Simulation summary

r²SCAN shifted to the HSE06 gap run on Na3Ca2TaS6 in C2/m finished: zero-frequency electronic refractive index = 2.37, electronic dielectric constant = 5.64, RI at 589 nm = 2.64, long-wavelength birefringence = 0.084, birefringence at 589 nm = 0.132, E_onset (direct absorption, α = 1/μm) = 2.71 eV